First-principles data

crystal  symmetry  theory  remark  result
BaCaSi2  Pmmn  PBE  -  net magnetic moment 0.00 μB/formula unit
Li11Pd2Pt3  Pm-3m  r2SCAN  -  total magnetic moment per formula unit 0.00 μB
Nb3N2  R-3c  HSE06  -  magnetic moment 0.00 μB per formula unit
YRh3As2  Pmmn  r2SCAN  -  total magnetic moment 0.00 μB per formula unit
GdRh5H4  P1  r2SCAN  -  magnetic moment per formula unit 7.05 μB
MgMnBr6  P312  HSE06  another spin order may be lower  M_tot 3.00 μB per formula unit
PdTiO3  Cmmm  HSE06  -  total magnetic moment 0.00 μB/formula unit
Lu3Zr4N8  C2/m  r2SCAN  -  total magnetic moment 0.00 μB per formula unit
CrNi2Ir  P4/mmm  r2SCAN  -  total spin moment per formula unit 1.51 μB
GdRu2Ge2  I4/mmm  WC  -  magnetic moment 7.19 μB per formula unit
Rb2PdO2  Immm  PBEsol  -  magnetic moment 0.00 μB per formula unit
Ac3SnI3  I4132  r2SCAN+rVV10  -  magnetic moment 0.00 μB per formula unit